According to GGA-PBEsol, MnP-type IrSi has a conventional cell volume (8 atoms) of 111.9 Å³ and a volume per atom of 13.99 Å³. According to r2SCAN meta-GGA, Ba2RuP (P4/nmm, tetragonal) has a conventional cell volume (8 atoms) of 286.8 Å³ and a volume per atom of 35.85 Å³. According to PET-OMAD-S (machine-learned potential), Ti4In (Immm, orthorhombic) has a conventional cell volume of 174.9 Å³, a number of formula units Z of 2 and a volume per atom of 17.49 Å³. According to HSE06 hybrid DFT, CsRbO2Cl (Cm, monoclinic) has a conventional cell volume of 299.8 Å³ and a number of atoms in the cell of 10. At the SevenNet-l3i5 (machine-learned potential) level, Mg3SnSi2O8 (C2/m, monoclinic) shows a conventional cell volume (28 atoms) of 350.3 Å³. According to r2SCAN meta-GGA, Heusler Co2FeIn has a conventional cell volume (Z = 4) of 209.8 Å³ and a volume per atom of 13.11 Å³. At the WC level, SrGa2 (P6/mmm, hexagonal) shows a conventional cell volume of 75.29 Å³ and a number of formula units Z of 1. According to r2SCAN meta-GGA, KSb(PO4)2 (R-3) has a conventional cell volume (hexagonal axes, Z = 3) of 503.6 Å³. According to GFN1-xTB (tight binding), GaAs (P63/mmc) has a conventional cell volume of 79.14 Å³, a number of formula units Z of 2 and a volume per atom of 19.78 Å³. According to MACE-MPA-0 (machine-learned potential), Ag (Fm-3m) has a conventional cell volume (4 atoms) of 72.07 Å³. According to r²SCANh, Ca7Pd8ScTe8O48 (P1, triclinic) has a conventional cell volume of 909.4 Å³, a number of formula units Z of 1 and a volume per atom of 12.63 Å³. At the r2SCAN meta-GGA level, PbPtS2 (Cmc21, orthorhombic) shows a conventional cell volume of 401.4 Å³ and a number of atoms in the cell of 16. According to PBE+D3(BJ), In2TeSe (R3m, rhombohedral) has a conventional cell volume (hexagonal axes, 12 atoms) of 382.6 Å³. According to r2SCAN meta-GGA, K2TaNbO6 (P4mm, tetragonal) has a conventional cell volume of 128.3 Å³ and a number of formula units Z of 1. According to r²SCAN+rVV10, V3Te4 (C2/m) has a conventional cell volume (Z = 2) of 334.0 Å³ and a volume per atom of 23.86 Å³. At the r²SCAN+U level, GeWO4 (Cmmm, orthorhombic) shows a conventional cell volume (Z = 2) of 125.0 Å³ and a volume per atom of 10.42 Å³. According to PET-OMAD-S (machine-learned potential), Sr3Al2Ge2 (Immm) has a conventional cell volume (Z = 2) of 384.8 Å³ and a volume per atom of 27.49 Å³. According to r2SCAN meta-GGA, Sr2PtTiO6 (I4/m, tetragonal) has a conventional cell volume of 241.8 Å³ and a number of atoms in the cell of 20. According to GGA-PBE, Co3Ni4Cu (P2/m) has a conventional cell volume (8 atoms) of 88.07 Å³. According to r²SCANh, Sn15SiO32 (Fmmm, orthorhombic) has a conventional cell volume of 2241 Å³ and a number of formula units Z of 4. According to vdW-DF-cx, InRhBr6 (C2, monoclinic) has a conventional cell volume (16 atoms) of 464.4 Å³. According to GGA-PBEsol, NbRuMo2 (Fm-3m, cubic) has a conventional cell volume (16 atoms) of 244.7 Å³. At the r²SCAN+U level, VOBr2 (Imm2) shows a conventional cell volume (8 atoms) of 179.6 Å³ and a volume per atom of 22.45 Å³. At the r2SCAN meta-GGA level, Mo2AlSi3 (C2) shows a conventional cell volume (Z = 2) of 165.0 Å³. According to r2SCAN meta-GGA, Pb4Mg2Nb3SbO20 (Cm, monoclinic) has a conventional cell volume (60 atoms) of 748.2 Å³. According to GGA-PBE, GeSc2Se2Te2 (Pmm2) has a conventional cell volume (Z = 2) of 375.2 Å³. According to r2SCAN meta-GGA, Re3SnS4Te4 (R3m, rhombohedral) has a conventional cell volume (hexagonal axes) of 898.4 Å³ and a number of atoms in the cell of 36. At the revPBE level, A15 Mo3Si (Pm-3n) shows a conventional cell volume of 119.2 Å³, a number of formula units Z of 2 and a volume per atom of 14.90 Å³. According to r²SCAN+rVV10, spinel MnFe2O4 has a conventional cell volume of 599.8 Å³ and a number of atoms in the cell of 56. According to r2SCAN meta-GGA, MgMn2N3 (P3112, trigonal) has a conventional cell volume (18 atoms) of 164.2 Å³. According to RPBE, HoIr (Pm-3m, cubic) has a conventional cell volume of 40.60 Å³ and a number of formula units Z of 1. At the SevenNet-l3i5+D3(BJ) (machine-learned potential) level, Mg4ZnCdO6 (Pm, monoclinic) shows a conventional cell volume (Z = 1) of 122.1 Å³.